First-principles data

Formula & Symmetry & Theory & Remark & Result \\
\hline
BiC6Hf8HgZn2 & Pmm2, #25 & r2SCAN meta-GGA & - & unit-cell volume (Z = 2) 556.2 Å³ \\
lanthanum nickel oxide La2NiO2 & I4/mmm, #139 & HSE06 hybrid DFT & - & cell volume V 172.8 Å³; number of atoms in the cell 10; volume per atom 17.28 Å³ \\
beta-WB & Cmcm & DFT (PBEsol) & - & unit cell volume 82.08 Å³; number of atoms in the cell 8 \\
Lu2O7Si2 & P21/m, #11 & DFT (PBEsol) & - & unit cell volume 269.1 Å³; number of formula units Z 2 \\
Ca2Mg2As3 & C2/m & r2SCAN meta-GGA & - & unit cell volume (Z = 4) 662.8 Å³ \\
intermetallic CoFe & Cmmm, #65 & MEAM (force field) & - & volume of the conventional unit cell (Z = 6) 136.7 Å³ \\
GeNi3O15Ti5 & P21, #4 & r2SCAN+U & - & unit cell volume (48 atoms) 538.6 Å³ \\
vanadium tungsten nitride V2W5N7 & Amm2, #38 & PET-MAD-S 1.6 (machine-learned potential) & - & unit-cell volume (Z = 2) 273.1 Å³ \\
Cd5STe4 & I-4m2 & HSE06 hybrid DFT & - & cell volume V 663.1 Å³; number of atoms in the cell 20 \\
intermetallic LaPtAg & Cmcm, #63 & r2SCAN meta-GGA & - & conventional cell volume (Z = 4) 280.9 Å³ \\
Cu2ZnGeSTe3 & Amm2 & r2SCAN meta-GGA & - & unit-cell volume (Z = 4) 798.4 Å³ \\
tin selenide Sn2Se & P63/mmc, #194 & PET-MAD-S 1.6 (machine-learned potential) & - & unit cell volume 160.1 Å³; number of formula units Z 2; volume per atom 26.68 Å³ \\
cesium sodium indium antimonide Cs2NaInSb2 & Ibam, #72 & DFT (PBE) & - & unit cell volume 978.0 Å³; number of atoms in the cell 24; volume per atom 40.75 Å³ \\
defect chalcopyrite Ga2HgS4 & - & r2SCAN meta-GGA & - & conventional cell volume (14 atoms) 320.5 Å³ \\
CuFeO5P & C2/c, #15 & r2SCAN+rVV10 & - & unit cell volume 348.2 Å³; number of atoms in the cell 32 \\
lanthanum manganese aluminum nitride LaMn3AlN4 & P42/m, #84 & HSE06 hybrid DFT & - & unit-cell volume 450.0 Å³; number of atoms in the cell 36; volume per atom 12.50 Å³ \\
intermetallic La5Ir3Ga2 & I213, #199 & r2SCAN meta-GGA & - & unit cell volume (40 atoms) 993.2 Å³ \\
nickel zinc cadmium oxide Ni6ZnCdO14 & R3, #146 & r2SCAN meta-GGA & - & cell volume V (hexagonal axes) 706.3 Å³; number of formula units Z 3; volume per atom 10.70 Å³ \\
Al5As4Ga2Sb3 & R3m, #160 & r2SCAN meta-GGA & - & unit cell volume (hexagonal axes, 42 atoms) 1073 Å³; volume per atom 25.54 Å³ \\
barium zirconium sulfide Ba2ZrS4 & I4/mmm, #139 & HSEsol & - & volume of the conventional unit cell 378.7 Å³; number of formula units Z 2 \\
GdCo2SiC & Cmcm & PBE+U & - & unit-cell volume 266.6 Å³; number of atoms in the cell 20 \\
lithium iron chloride LiFeCl4 & Cmmm, #65 & DFT (PBE) & not the ground state & volume of the unit cell 274.5 Å³; number of formula units Z 2 \\
lead indium oxide Pb2In2O5 & P4/mmm, #123 & MACE-MPA-0 (machine-learned potential) & - & volume of the conventional unit cell (9 atoms) 145.1 Å³ \\
AlIrMgNaO6 & C2, #5 & r2SCAN+rVV10 & - & volume of the unit cell (Z = 2) 246.2 Å³; volume per atom 12.31 Å³ \\